DFT results

r2SCAN run on Mg₂ZrIr (space group #216) finished: interband ε2 (3 eV) = 16, interband ε2 (5 eV) = 9.5
r2SCAN run on V₃W₃Sn₂ (space group #155) finished: interband ε2 (3 eV) = 20, interband ε2 (5 eV) = 8.7
r2SCAN run on Ti₂PtP₂ (space group #194) finished: interband ε2 (0.5 eV) = 50, interband ε2 (0.75 eV) = 46, interband ε2 (1 eV) = 36, interband ε2 (1.25 eV) = 29, interband ε2 (1.5 eV) = 27, interband ε2 (2 eV) = 18
r2SCAN run on Cu₄AgAu₃ (space group #139) finished: interband ε2 (3 eV) = 6.4, interband ε2 (5 eV) = 4.7
r2SCAN run on MgAg₇ (space group #225) finished: interband ε2 (3 eV) = 1.9, interband ε2 (5 eV) = 3.9
r2SCAN run on CaRhSb2 (space group P4/nmm) finished: interband ε2 (0.5 eV) = 32, interband ε2 (0.75 eV) = 27, interband ε2 (1 eV) = 40, interband ε2 (1.25 eV) = 22, interband ε2 (1.5 eV) = 14, interband ε2 (2 eV) = 16
r2SCAN run on Ir₂FeSi (space group #123) finished: interband ε2 (3 eV) = 16, interband ε2 (5 eV) = 9.5
r2SCAN run on La₂PdCu₃Ge₄ (space group #115) finished: interband ε2 (3 eV) = 11, interband ε2 (5 eV) = 7.5